rhodochrosite (MnCO3) | B3LYP | E_form: -1.79 eV atom⁻¹; vs lab value: formation enthalpy = -895 kJ/mol (MgCO3 type, 298 K)
orthorhombic LiRb2AsO4 [#36], positive charge carriers (holes) | r2SCAN + spin-orbit coupling (remark: The holes are so heavy that they may hop rather than move in bands, which the calculation assumes) | S (300 K, doping 1e+18 cm⁻³): 732 μV/K | S (300 K, doping 1e+19 cm⁻³): 534 μV/K | S (300 K, doping 1e+20 cm⁻³): 338 μV/K | S (300 K, doping 1e+21 cm⁻³): 155 μV/K
Ba4Sn3O10 [I4/mmm], interstitial Sn | HSE06 | charge-state transition level (+4/+2) referenced to the VBM: 1.87 eV | charge-state transition level (+4/+2) under the CBM: 1.26 eV | charge-state transition level (+2/+1) referenced to the VBM: 3.06 eV | charge-state transition level (+2/+1) under the CBM: 0.06 eV | charge-state transition level (+1/0) referenced to the VBM: 3.11 eV | charge-state transition level (+1/0) under the CBM: 0.01 eV
Tl2In4Ga4Te19 [P-4], temperature: 300 | Boltzmann equation in r2SCAN | Tr(κL)/3 at 300 K from DFT (r2SCAN) and the Boltzmann transport equation: 0.42 W/(m K) | mean phonon Γ/ω at 300 K (r2SCAN BTE): 4.23 % | off-diagonal fraction κOD/κL at 300 K (BTE, r2SCAN): 26.26 %
tetragonal Zn3VHf4 [#123] | r2SCAN | magnetic moment per atom: 0.00 Bohr magnetons per atom
monoclinic TiCuAgS3 [#11] | r2SCAN | silver 4d occupation number per atom: 9.8 | DOS-weighted average of E − E_VBM over occupied Ag 4d states: -3.85 eV | copper 3d occupation number per atom: 9.6 | DOS-weighted average of E − E_VBM over occupied Cu 3d states: -2.85 eV | titanium 3d occupation number per atom: 2.6 | DOS-weighted average of E − E_VBM over occupied Ti 3d states: -3.35 eV
BaMnTeO6 [P312] | r2SCAN+U and HSE06 | maximum e33 over all directions: 0.32 C/m² | longitudinal piezoelectric d constant maximised over direction: 3.4 pC/N | maximum shear piezoelectric coefficient d: 7.8 pC/N | absolute hydrostatic piezoelectric constant dh: 0.0 pC/N | max. longitudinal piezo voltage constant g: 31.5 mV m/N | maximum thickness-mode electromechanical coupling coefficient k_t²: 0.4 %
monoclinic Ir8Rh2Fe [#12] | r2SCAN | mean atomic volume: 13.9 Å³ per atom
monoclinic BiLaRbKSe4 [#10] | r2SCAN+D3(BJ)-ATM | E_form: -1.51 eV atom⁻¹
monoclinic Ga2Ag2SeS3 [#5] | DD-r2SCANH with spin-orbit coupling | calculated band gap: 2.33 eV
trigonal Mg2BaSb2 [#164], 600 K | r2SCAN+rVV10 | κ_lat: 3.3 W/(m K) | isotope-pure lattice thermal conductivity (LTC): 3.4 W/(m K) | lattice contribution to the thermal conductivity with 100 nm grains: 2.5 W/(m K) | thermal diffusivity due to phonons: 2.6 mm²/s | constant-volume heat capacity: 1.27 MJ/(m³ K) | heat-capacity-weighted relative anharmonic linewidth (% of phonon frequency): 2.0
trigonal TiNaKF6 [#149] | r2SCAN shifted to the HSE06 gap | refractive index extrapolated to infinite wavelength: 1.43 | optical dielectric constant: 2.04 | index of refraction at 589 nm: 1.44 | birefringence Δn at long wavelengths: 0.009 | Δn(589 nm): 0.009 | Abbe number Vd: 54
trigonal Zn6PdZr2 [#164] | r2SCAN | average volume of zirconium atoms by Bader partitioning: 16.1 Å^3 | average volume of palladium atoms by Bader partitioning: 19.4 Å^3 | average volume of zinc atoms by Bader partitioning: 15.4 Å^3
tetragonal PtCoZr4 [#124] | r2SCAN | E_form: -0.49 eV atom⁻¹
tetragonal Al2AuCo [#123] | r2SCAN | dip position in the reflection spectrum: 520 nm | reflectivity at the dip: 50 %
orthorhombic Ni2BaSi2 [#63] | r2SCAN | λ: 0.21 | share of the total EPC constant due to the three lowest-frequency phonon branches: 14 % | SC transition temperature (Tc): 0.00 K | anisotropic superconducting transition temperature: 0.00 K | renormalized Sommerfeld coefficient γ0(1 + λep): 4.5 mJ/(K² mol of formula units) | N(EF) for both spins: 0.32 per eV per atom